Simulation summary

h-InO3Y by strained cells' levels (r²SCAN, without spin-orbit coupling) -> deformation potential Ξ of the conduction band 2.8 eV